tetragonal InAu$_{2}$Te in P4/mmm, No. 123
functional: r²SCAN
free-carrier plasma energy without interband screening: 8.21 eV
minimum Drude plasma frequency over polarization directions: 7.74 eV
energy of the lowest plasmon mode: 9.36 eV
LSPR quality factor −ε′/ε″ (λ = 633 nm): 0.55
percentage of solar radiation absorbed by an opaque slab: 23 %
visible light transmittance of a 10 nm film: 15 %

Sc3Rh4Ga in R-3m
functional: r²SCAN
free-carrier plasma energy without interband screening: 2.23 eV
minimum Drude plasma frequency over polarization directions: 2.15 eV
energy of the lowest plasmon mode: 12.59 eV
LSPR quality factor −ε′/ε″ (λ = 633 nm): 0.20
percentage of solar radiation absorbed by an opaque slab: 43 %
visible light transmittance of a 10 nm film: 38 %